Computed values

Compound  Space group  System  Functional  Remark  Result
CaPtCu  Imma  -  r²SCAN  -  stiffness coefficient c11 166 GPa; stiffness coefficient c12 64.2 GPa; stiffness coefficient c13 92.6 GPa; stiffness coefficient c22 213 GPa; stiffness coefficient c23 79.0 GPa; stiffness coefficient c33 161 GPa
SrCa4O5  C2/m  Ca on Sr's site, in the growth that favours it most  r²SCAN with HSE06 band edges  Its formation energy is below zero at every Fermi level, so either the crystal takes up this defect in bulk, or a competing phase that would limit it isn't listed  formation energy (E_F = E_g/2) -0.13 eV
monoclinic CdAg₂SiTe₂Se₂  C2, no. 5  -  r²SCAN+rVV10  -  calculated direct band gap 0.83 eV; calculated E_g^SOC 0.70 eV
cubic RaCs₆Cl₈  Fm3̄m, no. 225  -  HSE06  -  calculated direct band gap 6.22 eV; calculated E_g^SOC 6.16 eV; calculated minimum direct band gap with spin-orbit coupling 6.16 eV
tetragonal Ni₇Cr  P4/mmm, no. 123  -  r²SCAN  -  net magnetic moment μ 0.11 μB/atom
HfSn(PO4)2  C2/m  holes  HSE06 + SOC  -  thermopower at 900 K for a doping level of 1e+18 cm⁻³ 762 μV/K; thermopower at 900 K for a doping level of 1e+19 cm⁻³ 563 μV/K; thermopower at 900 K for a doping level of 1e+20 cm⁻³ 365 μV/K; thermopower at 900 K for a doping level of 1e+21 cm⁻³ 170 μV/K
I4/mcm tribarium silicate (112) grown on P2/c indium tantalate (110)  -  -  r²SCAN+rVV10  -  work of separation 1.10 J/m²; minimum interfacial distance 2.00 Å; interface dipole -2.08 eV
aluminum arsenide/AlSb₀.₂₅P₀.₇₅ heterostructure, coherently strained to (110)-oriented GaAs  -  -  HSE06 + SOC  -  conduction band offset of AlSb0.25P0.75 with respect to AlAs -0.212 eV; valence band offset of AlAs with respect to AlSb0.25P0.75 -0.217 eV; calculated band gap E_g of AlAs 1.969 eV; calculated band gap E_g of AlSb0.25P0.75 1.540 eV
orthorhombic Ni₂Ca₃O₇  Cmc2₁, no. 36  -  r²SCAN+U  -  mean atoms-in-molecules (AIM) basin volume for Ca 11.2 Å^3; mean atoms-in-molecules (AIM) basin volume for Ni 6.8 Å^3; mean atoms-in-molecules (AIM) basin volume for O 12.0 Å^3
tetragonal Pt₄Pd₃Ir  I4/mmm, no. 139  -  r²SCAN  -  imaginary part of the dielectric constant due to interband transitions at 3 eV 11; imaginary part of the dielectric constant due to interband transitions at 5 eV 4.4
germanium(100) with a Ca₃Au overlayer  -  -  r²SCAN with HSE06 band edges  this method failed its lab check  Schottky barrier Φ_n 0.10 eV; Schottky barrier Φ_p 0.55 eV
orthorhombic CoFeP  Pnma, no. 62  (210)-oriented surface, terminated by P over Fe  r²SCAN  -  local moment on the iron atoms nearest the surface 2.80 Bohr magnetons
orthorhombic Mg₂BaO₃  Immm, no. 71  -  HSE06+BSE  -  electron–hole binding energy of the lowest direct excitonic state 0.505 eV; refractive index n at 589 nm with electron-hole interaction 2.016
SnO on WS2  -  -  HSE06 with r²SCAN's spin-orbit shift  -  calculated band gap E_g of WS₂ 2.04 eV; calculated band gap E_g of SnO 3.96 eV
orthorhombic Nb₅Ti  Cmmm, no. 65  -  HSE03  -  V/N 17.7 Å^3/atom
NbPd9Al2  P4/mmm  -  r²SCAN  -  plasma frequency ω_p 3.02 eV; square root of the mean-square Fermi velocity 3.71 ×10⁵ m/s; ρλ 23.4 ×10⁻¹⁶ Ω m²; lowest plasma frequency ω_p 2.45 eV; ω_p,max 3.27 eV; best-axis ρλ 21.3 ×10⁻¹⁶ Ω m²